Simulation summary

When Co3 Cr4 O24 P6 (P-1) (T/K = 600) is calculated with r²SCAN+U, the a-axis lattice thermal conductivity of a single 100 nm grain is 2.9 W/(m K), the phonon thermal conductivity in the b direction inside one 100 nm grain is 2.5 W/(m K) and the lattice thermal conductivity along the c axis within a single 100 nm grain is 2.6 W/(m K).

When CoMn2SiO4 (Cm) (at 600 K) is calculated with r²SCAN+U, the a-axis lattice thermal conductivity of a single 100 nm grain is 1.6 W/(m K), the phonon thermal conductivity in the b direction inside one 100 nm grain is 1.9 W/(m K) and the lattice thermal conductivity along the c axis within a single 100 nm grain is 1.3 W/(m K).

We ran r2SCAN meta-GGA on copper rhodium tin sulfide (CuRhSnS4) (Imma) (T/K = 600) and found that its a-axis lattice thermal conductivity of a single 100 nm grain is 2.4 W/(m K), its phonon thermal conductivity in the b direction inside one 100 nm grain is 2.1 W/(m K) and its lattice thermal conductivity along the c axis within a single 100 nm grain is 2.1 W/(m K).

When lithium technetium oxide (Li5TcO6) (C2/m) (T/K = 300) is calculated with r2SCAN meta-GGA, the a-axis lattice thermal conductivity of a single 100 nm grain is 3.6 W/(m K), the phonon thermal conductivity in the b direction inside one 100 nm grain is 3.5 W/(m K) and the lattice thermal conductivity along the c axis within a single 100 nm grain is 3.3 W/(m K).

When Ge1 S2 Sr1 (Pmc21) (T/K = 300) is calculated with r2SCAN meta-GGA, the a-axis lattice thermal conductivity of a single 100 nm grain is 2.3 W/(m K), the phonon thermal conductivity in the b direction inside one 100 nm grain is 1.6 W/(m K) and the lattice thermal conductivity along the c axis within a single 100 nm grain is 1.4 W/(m K).

When Gd2 O5 Si1 (C2/c) (T/K = 300) is calculated with r2SCAN meta-GGA, the a-axis lattice thermal conductivity of a single 100 nm grain is 2.0 W/(m K), the phonon thermal conductivity in the b direction inside one 100 nm grain is 2.3 W/(m K) and the lattice thermal conductivity along the c axis within a single 100 nm grain is 2.2 W/(m K).

We ran r2SCAN meta-GGA on magnesium niobium oxide (Mg3Nb2O8) (C2/m) (T/K = 600) and found that its a-axis lattice thermal conductivity of a single 100 nm grain is 4.0 W/(m K), its phonon thermal conductivity in the b direction inside one 100 nm grain is 4.2 W/(m K) and its lattice thermal conductivity along the c axis within a single 100 nm grain is 4.2 W/(m K).

When RbMo(SO4)2 (P-3) (at 300 K) is calculated with r²SCAN+U, the lattice thermal conductivity along the c axis within a single 100 nm grain is 0.52 W/(m K).

When CuMnCrS4 (Imma) (at 600 K) is calculated with r2SCAN meta-GGA (remark: metallic, and in good metals electrons carry most of the heat; the lattice part leaves out scattering by electrons, so may be too high), the a-axis lattice thermal conductivity of a single 100 nm grain is 3.7 W/(m K), the phonon thermal conductivity in the b direction inside one 100 nm grain is 3.9 W/(m K) and the lattice thermal conductivity along the c axis within a single 100 nm grain is 3.8 W/(m K).

We ran r2SCAN meta-GGA on B2 Ge1 O8 Tb2 (Pbcn) (T/K = 600) and found that its a-axis lattice thermal conductivity of a single 100 nm grain is 2.7 W/(m K), its phonon thermal conductivity in the b direction inside one 100 nm grain is 3.2 W/(m K) and its lattice thermal conductivity along the c axis within a single 100 nm grain is 1.9 W/(m K).

When barium neodymium aluminum oxide (Ba2NdAlO5) (P21) (T/K = 300) is calculated with r2SCAN meta-GGA, the a-axis lattice thermal conductivity of a single 100 nm grain is 0.91 W/(m K), the phonon thermal conductivity in the b direction inside one 100 nm grain is 1.0 W/(m K) and the lattice thermal conductivity along the c axis within a single 100 nm grain is 0.87 W/(m K).

When AuOF (R-3) (at 600 K) is calculated with r2SCAN meta-GGA, the a-axis lattice thermal conductivity of a single 100 nm grain is 1.0 W/(m K), the phonon thermal conductivity in the b direction inside one 100 nm grain is 1.0 W/(m K) and the lattice thermal conductivity along the c axis within a single 100 nm grain is 0.89 W/(m K).

When ZnBeSi2N4 (I-4) (at 600 K) is calculated with r2SCAN meta-GGA, the a-axis lattice thermal conductivity of a single 100 nm grain is 12 W/(m K), the phonon thermal conductivity in the b direction inside one 100 nm grain is 12 W/(m K) and the lattice thermal conductivity along the c axis within a single 100 nm grain is 13 W/(m K).

We ran r2SCAN meta-GGA on cadmium beryllium oxide (Cd2BeO3) (Cmc21) (T/K = 600) and found that its a-axis lattice thermal conductivity of a single 100 nm grain is 1.8 W/(m K), its phonon thermal conductivity in the b direction inside one 100 nm grain is 2.0 W/(m K) and its lattice thermal conductivity along the c axis within a single 100 nm grain is 2.6 W/(m K).

When Mg1 O6 Sn1 Te1 (P-31c) (T/K = 300) is calculated with r2SCAN meta-GGA, the a-axis lattice thermal conductivity of a single 100 nm grain is 7.3 W/(m K), the phonon thermal conductivity in the b direction inside one 100 nm grain is 7.3 W/(m K) and the lattice thermal conductivity along the c axis within a single 100 nm grain is 3.2 W/(m K).

We ran r2SCAN meta-GGA on Br1 N1 Sr2 (R-3m) (T/K = 600) and found that its a-axis lattice thermal conductivity of a single 100 nm grain is 1.8 W/(m K), its phonon thermal conductivity in the b direction inside one 100 nm grain is 1.8 W/(m K) and its lattice thermal conductivity along the c axis within a single 100 nm grain is 1.0 W/(m K).

We ran r2SCAN meta-GGA on zinc beryllium oxide (Zn3BeO4) (I-42m) (T/K = 600) and found that its a-axis lattice thermal conductivity of a single 100 nm grain is 6.3 W/(m K), its phonon thermal conductivity in the b direction inside one 100 nm grain is 6.3 W/(m K) and its lattice thermal conductivity along the c axis within a single 100 nm grain is 5.4 W/(m K).

We ran r²SCAN+rVV10 on Ag1 Ge1 La1 Te3 (P21/m) (T/K = 300) and found that its a-axis lattice thermal conductivity of a single 100 nm grain is 0.57 W/(m K), its phonon thermal conductivity in the b direction inside one 100 nm grain is 1.1 W/(m K) and its lattice thermal conductivity along the c axis within a single 100 nm grain is 0.61 W/(m K).

We ran r²SCAN+rVV10 on Ba1 Ca1 O1 Sb2 Sr2 (I4mm) (T/K = 600) and found that its a-axis lattice thermal conductivity of a single 100 nm grain is 1.1 W/(m K), its phonon thermal conductivity in the b direction inside one 100 nm grain is 1.1 W/(m K) and its lattice thermal conductivity along the c axis within a single 100 nm grain is 0.43 W/(m K).

We ran r2SCAN meta-GGA on yttrium manganese indium sulfide (Y3MnInS7) (P63) (T/K = 600) and found that its a-axis lattice thermal conductivity of a single 100 nm grain is 0.63 W/(m K), its phonon thermal conductivity in the b direction inside one 100 nm grain is 0.63 W/(m K) and its lattice thermal conductivity along the c axis within a single 100 nm grain is 0.82 W/(m K).

When zinc gallium vanadium oxide (Zn2GaV3O8) (R-3) (T/K = 300) is calculated with r²SCAN+U, the a-axis lattice thermal conductivity of a single 100 nm grain is 9.6 W/(m K), the phonon thermal conductivity in the b direction inside one 100 nm grain is 9.6 W/(m K) and the lattice thermal conductivity along the c axis within a single 100 nm grain is 10 W/(m K).